monoclinic Sn₃O₄ (tritin tetroxide) [#14] by r2SCAN+rVV10 -> minimum first-shell distance around O 2.066 Å, longest O bond length in the first coordination shell 2.115 Å